With r2SCAN+U+rVV10, we obtain for Cs3Mn2Br7 (I4/mmm) a unit cell volume of 817.4 Å³, a number of atoms in the cell of 24 and a volume per atom of 34.06 Å³. With CHGNet 0.3.0 (machine-learned potential), we obtain for beta-Fe2PO5 (remark: not the ground state) a unit cell volume (Z = 4) of 370.3 Å³. Calculations on OsSb2 (Pnnm) with vdW-DF3-opt2 yield a unit cell volume (Z = 2) of 130.6 Å³ and a volume per atom of 21.76 Å³. With r²SCAN, we obtain for Au4Ta3Ti6C6 (R-3m, rhombohedral) a unit cell volume (hexagonal axes, 57 atoms) of 755.8 Å³ and a volume per atom of 13.26 Å³. Calculations on Sn2La2O7 (P-1, triclinic) with r²SCAN yield a unit cell volume of 680.7 Å³ and a number of formula units Z of 4. With MACE-MPA-0 (machine-learned potential), we obtain for Al5Co (P2/m, monoclinic) a unit cell volume of 87.69 Å³ and a number of atoms in the cell of 6. With r2SCAN+U, we obtain for CoMgF6 (R-3, rhombohedral) a unit cell volume (hexagonal axes) of 268.3 Å³ and a number of atoms in the cell of 24. Calculations on GdOsH8 (I4mm) with r²SCAN yield a unit cell volume of 166.2 Å³ and a number of formula units Z of 2. Calculations on NiP2 (P21/c, monoclinic) with r²SCAN yield a unit cell volume (12 atoms) of 168.1 Å³. Calculations on Hf2PuO6 (P21/c, monoclinic) with r²SCAN yield a unit cell volume of 219.1 Å³ and a number of atoms in the cell of 18. With LDA, we obtain for Ga2In4As2PSb3 (C2, monoclinic) a unit cell volume (24 atoms) of 671.5 Å³ and a volume per atom of 27.98 Å³. Calculations on Al2O3 (Pnma) with GGA-PBEsol yield a unit cell volume (Z = 4) of 219.5 Å³. Calculations on LiNbIrAl (P-43m) with r²SCAN yield a unit cell volume of 229.4 Å³ and a number of atoms in the cell of 16. With r²SCAN, we obtain for Ir4BiBa5O18 (P1, triclinic) a unit cell volume of 436.5 Å³ and a number of atoms in the cell of 28. With r²SCAN, we obtain for Cu4HfTe4 (P-43m) a unit cell volume (Z = 1) of 222.3 Å³. Calculations on Ge4SSe2Te (P4mm, tetragonal) with GGA-PBEsol yield a unit cell volume (8 atoms) of 179.6 Å³. Calculations on CuYbAs2 (P4/nmm, tetragonal) with r²SCAN yield a unit cell volume of 147.8 Å³ and a number of formula units Z of 2. Calculations on Ba2ScTaS6 (R-3) with GGA-PBE yield a unit cell volume (hexagonal axes, Z = 3) of 723.8 Å³. With HSE06, we obtain for PbIrNb (F-43m, cubic) a unit cell volume of 245.0 Å³ and a number of atoms in the cell of 12. With PET-OMat-S (machine-learned potential), we obtain for Ga6PtCuPd8Ce4 (I-42m, tetragonal) a unit cell volume of 762.0 Å³ and a number of formula units Z of 2. With HSE06, we obtain for BiRh4Mn4Sb3 (P-43m, cubic) a unit cell volume (Z = 1) of 234.2 Å³. With SevenNet-l3i5 (machine-learned potential), we obtain for Al3Zn2NiY3 (P-62m, hexagonal) a unit cell volume (9 atoms) of 177.8 Å³. Calculations on BSe (P-3m1, trigonal) with rev-vdW-DF2 yield a unit cell volume (Z = 2) of 66.06 Å³. With TPSS, we obtain for Sn2GeSi5 (P-42m) a unit cell volume of 193.6 Å³ and a number of formula units Z of 1.